Formula & Space group & Theory & Remark & Result \\
\hline
B1 TaC & - & PET-OMat-S (machine-learned potential) & - & cell volume 89.78 Å³; number of formula units Z 4; volume per atom 11.22 Å³ \\
Pd3Ag & R-3m & EAM (force field) & - & cell volume (hexagonal axes, Z = 3) 182.0 Å³ \\
PtAu intermetallic & P-6m2 & r2SCAN meta-GGA & - & cell volume (Z = 1) 32.86 Å³ \\
SiBiTe3 & P-31m & r2SCAN+D3(BJ) & - & cell volume 336.6 Å³; number of atoms in the cell 10 \\
Ta5Fe intermetallic & P4/mmm & SevenNet-l3i5 (machine-learned potential) & - & cell volume (Z = 1) 101.8 Å³ \\
Ge2 Se6 Te1 & C2/m & r2SCAN+rVV10 & - & cell volume 443.5 Å³; number of formula units Z 2 \\
rhombohedral LaOF & - & r2SCAN meta-GGA & - & cell volume (hexagonal axes, 18 atoms) 287.1 Å³; volume per atom 15.95 Å³ \\
CrFe5Zn2 intermetallic & I4/mmm & r2SCAN meta-GGA & doubtful: it relaxed to a cell whose proportions differ from the given one's by over 8% & cell volume (16 atoms) 198.3 Å³ \\
Ti3Ag2 intermetallic & I4/mmm & optB86b-vdW & - & cell volume 167.4 Å³; number of formula units Z 2 \\
CdAg3 & Pm-3m & WC & - & cell volume (Z = 1) 69.61 Å³ \\
PdInSb & P4/nmm & OFR2 & - & cell volume 134.0 Å³; number of atoms in the cell 6 \\
Ga2 Se1 Si1 & I-42d & r2SCAN+rVV10 & - & cell volume (16 atoms) 366.2 Å³; volume per atom 22.89 Å³ \\
iron titanium germanide (FeTi2Ge2) & P4/mbm & SevenNet-0 (machine-learned potential) & - & cell volume (Z = 2) 148.4 Å³; volume per atom 14.84 Å³ \\
Ag2 O6 P1 V1 & C2/m & DFT (PBEsol) & - & cell volume 487.7 Å³; number of formula units Z 4 \\
CeRe2O7 & Cmcm & r2SCAN+U & - & cell volume 509.6 Å³; number of formula units Z 4 \\
zinc-blende HfC & - & DFT (PBE) & - & cell volume (Z = 4) 128.0 Å³; volume per atom 16.01 Å³ \\
MgSiO3 post-perovskite & - & r2SCAN meta-GGA & - & cell volume 162.4 Å³; number of atoms in the cell 20; volume per atom 8.120 Å³ \\
neodymium cadmium selenide (Nd2Cd6Se9) & P-31m & r2SCAN meta-GGA & - & cell volume 1013 Å³; number of formula units Z 2 \\
silver bismuth fluoride (AgBiF4) & P4/mmm & r2SCAN meta-GGA & - & cell volume (6 atoms) 91.05 Å³; volume per atom 15.17 Å³ \\
zinc chromium oxide (Zn3CrO6) & P-1 & r2SCAN+rVV10 & - & cell volume 226.8 Å³; number of formula units Z 2 \\
zinc-blende SiGe & F-43m & TPSS & - & cell volume 174.8 Å³; number of formula units Z 4 \\
Pt2In3 intermetallic & P-3m1 & r2SCAN+rVV10 & - & cell volume (5 atoms) 99.25 Å³ \\
MgMnO2 & P4/mmm & r2SCAN+rVV10 & not the ground state & cell volume (Z = 1) 40.68 Å³ \\
β-GaN & - & r2SCAN meta-GGA & - & cell volume 91.00 Å³; number of atoms in the cell 8 \\
Ti2N2IBr & Pmmn & r2SCAN meta-GGA & - & cell volume 244.2 Å³; number of formula units Z 2 \\
Hg6 S2 Se3 Te1 & P3m1 & r2SCAN+D4 & - & cell volume (12 atoms) 349.0 Å³ \\
Ti2Ir2PtZn intermetallic & Cmmm & r2SCAN meta-GGA & - & cell volume (12 atoms) 175.8 Å³ \\
lanthanum iron cobalt carbide (LaFe2CoC) & P4/mmm & r2SCAN+rVV10 & - & cell volume 69.22 Å³; number of atoms in the cell 5; volume per atom 13.84 Å³ \\
potassium bismuth oxide (KBiO2) & C2/c & r2SCAN meta-GGA & - & cell volume 305.7 Å³; number of formula units Z 4 \\
Ba1 La2 N2 Se2 Sr1 & Pc & PET-OMat-S (machine-learned potential) & - & cell volume 467.8 Å³; number of atoms in the cell 16; volume per atom 29.24 Å³ \\
calcium lanthanum oxide (Ca3La4O9) & R32 & DFT (PBEsol) & - & cell volume (hexagonal axes) 823.4 Å³; number of atoms in the cell 48 \\
sodium lead uranium selenide (Na2PbUSe4) & P2/m & r2SCAN+rVV10 & - & cell volume 214.4 Å³; number of formula units Z 1 \\